| Compound | Symmetry | Case | Method | Result |
|---|---|---|---|---|
| Pd5SnP | P4/mmm | - | r²SCAN | ratio of absorption cross-section to particle volume for a small sphere suspended in water at wavelengths of 400 to 700 nm 17 μm²/μm³; ratio of absorption cross-section to particle volume for a small sphere suspended in water at wavelengths of 700 to 1350 nm 5.1 μm²/μm³ |
| Ir3Co | I4/mmm | +2% uniaxial strain along [001] | PBEsol+DMFT | largest persistent d-electron local moment in the paramagnet 0.484 Bohr magnetons; largest instantaneous d-electron local moment 1.566 Bohr magnetons; mass enhancement m*/m 1.345 |